When ordered Sn0.5Si0.5F3(100) (space group Fm-3m) (F termination above SnSiF4, from the bulk band edges) is calculated with r2SCAN, the surface ionization energy is 8.4 eV.
We ran r2SCAN on MnRhTiSe4 (space group Cm) (at 600 K) (remark: metallic, and in good metals electrons carry most of the heat; the lattice part leaves out scattering by electrons, so may be too high) and found that its lattice component of thermal conductivity (κl) is 0.87 W/(m K), its monoisotopic lattice thermal conductivity is 0.87 W/(m K), its κ_lat (grain size 100 nm) is 0.79 W/(m K), its phononic thermal diffusivity is 0.42 mm²/s, its volumetric heat capacity at constant volume is 2.06 MJ/(m³ K) and its heat-capacity-weighted anharmonic phonon linewidth as a percentage of frequency is 7.2.
When ScRh2NiB (space group P4/mmm) is calculated with SG4, the DOS within ~0.4 eV of EF is 0.183 states/eV per atom.
When TaPd8Au2 (space group C2/m) is calculated with r2SCAN, the average Bader volume of Ta is 12.5 Å3, the average Bader volume of Pd is 15.4 Å3 and the average Bader volume of Au is 17.5 Å3.
We ran r2SCAN+rVV10 on amorphous In35Zn25Ge21Sn19 oxide (remark: a learned potential made the glass; this method failed its lab check; its conductivities tend to be low) and found that its κ at room temperature in the Allen-Feldman model is 0.730 W/(m K) and its thermal diffusivity (300 K) is 0.293 mm²/s.
When NH4V3O8 (space group P2_1/m) is calculated with HSE06, the theoretical smallest direct band-gap energy Eg,dir is 3.61 eV and the theoretical band gap with SOC is 3.45 eV.
We ran PET-MAD-S 1.6 (machine-learned potential) on LiZrPtGa (space group F-43m) (+4.5% biaxial strain in the (001) plane) and found that its E(ε) − E(0) is 20.89 meV/atom and its mean in-plane stress σ∥ (positive = tensile) is 5.167 GPa.
When holes in ZnIn2Se4 (space group I-4) is calculated with HSE06 + spin-orbit coupling, the max. power factor/τ (Seebeck magnitude ≥ 100 μV/K, T = 600 K) is 27 ×10¹⁰ W/(m K² s).
When TaIrCu (space group Imm2) is calculated with r2SCAN, the electric field gradient Vzz at Ta is -4.74 ×10²¹ V/m², the (Vxx − Vyy)/Vzz at the Ta site is 0.11, the Ta quadrupolar coupling magnitude is 364 MHz, the highest Ta NQR frequency is 77.8 MHz and the electric field gradient Vzz at Cu is 0.57 ×10²¹ V/m².
When a disordered solid solution of Cd0.625Zn0.375S (space group P6_3mc) is calculated with HSE06, the theoretical band gap with SOC is 2.54 eV and the theoretical bowing parameter b of the energy gap is 0.68 eV.
When YCu3Zn (space group I4mm) is calculated with r2SCAN, the R(450 nm) is 48 %, the R(550 nm) is 68 %, the R(633 nm) is 77 % and the R(650 nm) is 78 %.
We ran r2SCAN on Hf2ZrRu3 (space group P4/mmm) (remark: metallic, and in good metals electrons carry most of the heat) and found that its carrier thermal conductivity at room temperature according to the Wiedemann–Franz law is 120 W/(m K), its K/G is 2.00, its longitudinal wave velocity is 5.27 km s⁻¹, its transverse wave speed cT is 2.88 km s⁻¹, its mean sound velocity vm is 3.21 km s⁻¹, its Debye temperature TD is 372 K and its κph,min is 0.93 W/(m K).
We ran r2SCAN+rVV10 on vacancy-ordered double perovskite cesium hexabromostannate and found that its single-crystal elastic constant C11 is 22.7 GPa, its single-crystal elastic constant C12 is 11.4 GPa and its single-crystal elastic constant C44 is 11.3 GPa.
When hafnium nitride bromide (space group Pmmn) is calculated with r2SCAN+rVV10 (remark: without LO-TO splitting), the highest-frequency Γ mode without LO–TO splitting is 690 1/cm.
When PdAu2In (space group F-43m) is calculated with r2SCAN, the DOS within ~0.2 eV of EF is 0.310 states/eV per atom, the mean Fermi velocity ⟨vF⟩ is 12.19 10⁵ m/s and the total energy with respect to the P4/mmm structure is 27.52 meV/atom.
We ran BEEF-vdW on Cs5H4Br(010) (space group C2/m) (9.1 Å film) and found that its surface ionization energy is 3.5 eV.
We ran r2SCAN+rVV10 on CsAc3Sb2S2 (space group R-3m) and found that its theoretical bandgap energy is 0.7 eV.
We ran r2SCAN on ThRu2Si2 (space group I4/mmm) and found that its axial strain εa (%) at a volume strain of 1% is 0.27 and its percent change in lattice parameter c per 1% change in volume is 0.45.
We ran r2SCAN+rVV10 with HSE06 band edges on silver(III) oxide (110) [Fdd2] on a lead sulfide (111) [Fm-3m] substrate and found that its valence band offset of the film with respect to the substrate is -1.55 eV.
When CaScSe2(11-20) (space group R-3m) (3.9 Å film) is calculated with LDA, the DOS within ~0.2 eV of EF is 0.934 states/eV per atom.
When ordered Mg0.5Zn0.5S0.25Se0.75 (space group R3m) is calculated with MS2, the theoretical minimum direct band gap is 2.044 eV.
When MgTiGa2 (space group P4/mmm) is calculated with WC, the mean atomic volume is 16 Å³ per atom.
When BiCu2AlSe4 (space group I-42m) is calculated with HSE06 + spin-orbit coupling, the intrinsic conductivity normalised by the relaxation time τ at room temperature is 0.0022 ×10¹⁸ per Ω m s, the intrinsic conductivity normalised by the relaxation time τ at 600 K is 0.22 ×10¹⁸ per Ω m s and the intrinsic conductivity normalised by the relaxation time τ at 900 K is 1.2 ×10¹⁸ per Ω m s.
When CePtCl6 (space group C2/m) is calculated with r2SCAN shifted to the HSE06 gap + spin-orbit coupling, the theoretical absorption threshold measured from the band-gap energy is 0.01 eV, the E_onset (direct absorption, α = 10/μm) is 2.12 eV, the direct contribution to the absorption coefficient at 589 nm is 9.3 per μm and the η_max of an ideal 0.5 μm thick solar cell (direct transitions only) is 27.8 %.